Computed values

[HSE06] LiRbH2Br2Cl2 [#5], ordering with C2 symmetry, 22% of pairs unlike: energy relative to the C2 ordering with 67% unlike pairs = 14.51 meV atom⁻¹